Calculations on C6H6N4O (P21/c, #14) with r2SCAN+rVV10 yield a mean Bader charge (C) of 0.78 e, a mean Bader charge (H) of 0.28 e, a mean Bader charge (O) of -1.25 e and a mean Bader charge (N) of -1.28 e.

With r2SCAN+rVV10, we obtain for C20H22AuF6N2O6Sb (P-1, #2) a mean Bader charge (F) of -0.73 e.

With r2SCAN meta-GGA, we obtain for Y5MgAl4 (P4/mmm, #123) a mean Bader charge (Y) of 1.30 e, a mean Bader charge (Mg) of -0.50 e and a mean Bader charge (Al) of -1.49 e.

Calculations on BaCo2Ge2 (Fddd, #70) with r2SCAN meta-GGA yield a mean Bader charge (Ba) of 1.27 e, a mean Bader charge (Co) of -0.22 e and a mean Bader charge (Ge) of -0.41 e.

With r2SCAN+rVV10, we obtain for Nb5Te8 (P312, #149) a mean Bader charge (Nb) of 1.13 e and a mean Bader charge (Te) of -0.70 e.

With r2SCAN meta-GGA, we obtain for Cu2Au5Ga (I4/mmm, #139) a mean Bader charge (Cu) of 0.37 e, a mean Bader charge (Au) of -0.27 e and a mean Bader charge (Ga) of 0.61 e.

Calculations on ScHfNb2C4 (R3m) with r2SCAN meta-GGA yield a mean Bader charge (Sc) of 1.74 e, a mean Bader charge (Hf) of 2.04 e, a mean Bader charge (Nb) of 1.89 e and a mean Bader charge (C) of -1.89 e.

Calculations on SrNi2Cu (R-3m, #166) with r2SCAN meta-GGA yield a mean Bader charge (Sr) of 1.33 e, a mean Bader charge (Ni) of -0.48 e and a mean Bader charge (Cu) of -0.37 e.